According to r2SCAN, tetragonal ScZr2P2 (space group P4/mbm) has an interband imaginary permittivity ε″ at 0.5 eV of 34, an interband imaginary permittivity ε″ at 0.75 eV of 32, an interband imaginary permittivity ε″ at 1 eV of 36, an interband imaginary permittivity ε″ at 1.25 eV of 27, an interband imaginary permittivity ε″ at 1.5 eV of 25 and an interband imaginary permittivity ε″ at 2 eV of 16.
At the r²SCAN with HSE06 band edges level, Mg on Al's site in α-CaAlF5 (space group C2/c) (in the growth that favours it most) (remark: further charges may be stable) shows an energy of defect formation with the Fermi level at the gap centre of -0.90 eV.
According to r2SCAN, orthorhombic CoNi2 (space group Pnma) has a net magnetization of 1.10 Bohr magnetons per atom.
At the r²SCAN+U level, monoclinic Ba3YMo2O9 (space group C2/m) shows a closest Mo–O contact distance of 1.93 Å, a closest Y–O contact distance of 2.21 Å and a closest Ba–O contact distance of 2.75 Å.
At the r2SCAN level, monoclinic CrZn2Al8 (space group C2/m) shows a saturation magnetisation μ_0M_s of 0.18 T and a spin polarization at E_F of -1 %.
According to r²SCAN+U, Sr4Y2Cu4Fe2O15 (space group Fmmm) has a 44 component of the elastic stiffness tensor in Voigt notation of 53.2 GPa, a 55 component of the elastic stiffness tensor in Voigt notation of 48.1 GPa and a 66 component of the elastic stiffness tensor in Voigt notation of 100 GPa.
According to r2SCAN, monoclinic Cu5Ge2S7 (space group C2) has a Drude plasma energy ħΩ_p of 1.96 eV, a r.m.s. Fermi speed of 2.58 ×10⁵ m/s, a ρ_0λ product of 35.6 ×10⁻¹⁶ Ω m², a minimum plasma energy ħω_p of 1.57 eV, a largest principal value of ω_p of 2.20 eV and a best-axis ρλ of 28.4 ×10⁻¹⁶ Ω m².
At the r2SCAN level, tetragonal Pd7Bi2SbAs2 (space group I4/mmm) shows a volume of 20.0 Å3/atom.
At the PBEsol+D3(BJ) level, tetragonal CuGa2AsS2 (space group I-4m2) (+2% uniaxial strain along [100], other dimensions held) shows a ΔE vs. the undeformed cell of 3.318 meV atom⁻¹ and a tension-positive uniaxial stress of 2.805 GPa.
According to r2SCAN, the Sr 3d photoelectron line of cubic SrCu3Sn4O12 (space group Im-3) (reference: strontium, in space group 225) has a core-level-to-VBM binding energy difference of 131.58 eV, a XPS binding energy shift of -2.62 eV, an initial-state contribution to the core-level shift of -4.11 eV and a screening contribution to ΔE_B of 1.49 eV.
At the PET-MAD-S 1.6 (machine-learned potential) level, ZrNbN2 (space group P-6) shows a bulk elastic modulus of 247 GPa.
At the r2SCAN level, monoclinic La2MnVS6 (space group P2_1/c) shows a bulk elastic modulus of 79 GPa.
According to r²SCAN+rVV10, a (010) slab of orthorhombic NaTlBi4 (space group Cmcm) (remark: perhaps lowered by a distortion) has a surface energy per unit area of 0.39 J/m2.
At the r²SCAN+rVV10 level, HgZn3Se4 (space group Pmn21) shows a specific isochoric heat capacity c_v at T = 298 K of 0.267 J/(g K).
At the HSE06 level, H5As3O10 (space group P-1) shows an ε_∞ of 2.82, an index of refraction (n) of 1.68, a birefringence magnitude of 0.074, a reflectance in the transparent region below the gap of 0.064 and an electronic polarisability of 16.1 Å³ per formula unit.
According to r2SCAN, tetragonal Ba2Au4Sn3Sb (space group P-4m2) has a D(E_F) with spin-orbit interaction of 0.46 per eV per atom.